DFT results

With r2SCAN+rVV10, we obtain for monoclinic IO<sub>2</sub> (iodine dioxide) [P2<sub>1</sub>/c] a mean Bader charge (I) of 2.17 e and a mean Bader charge (O) of -1.09 e.